Simulation summary

Crystal, Symmetry, Theory, Result
Pb4CdTeSe4, "I4/m, No. 87", PET-OMAD-S (machine-learned potential), conventional cell volume (20 atoms) 561.8 Å³
ZrTi3Ni4Ge4, "P-43m, No. 215", LDA, unit cell volume 174.8 Å³; number of formula units Z 1